Calculated properties

r²SCAN+rVV10 predicts that C₅H₉NO₆S [#2] has a formation energy per atom of -0.7 eV/atom.
r2SCAN predicts that La₃W₂N₆ [#139] has a resistivity × MFP, worst axis of 104 ×10⁻¹⁶ Ω m².